Calculated properties

V5Al3 [C2/m] by BEEF-vdW => density of states within about 0.4 eV of the Fermi level 0.914 states/eV per atom
Ti8MnWCo2 [C2/m] by DFT (r2SCAN) => density of states within about 0.4 eV of the Fermi level 1.202 states/eV per atom
TaSn2S4Se2 [P1], neutral Sn vacancy (next to 3 S and 3 Se), 36 atoms per supercell by DFT (r2SCAN) => density of states within about 0.4 eV of the Fermi level 0.125 states/eV per atom
Sc4GeTe4 [C2/m], I atom occupying a Te lattice site (4-fold site), 1-in-24 replacement by DFT (r2SCAN) => density of states within about 0.4 eV of the Fermi level 0.156 states/eV per atom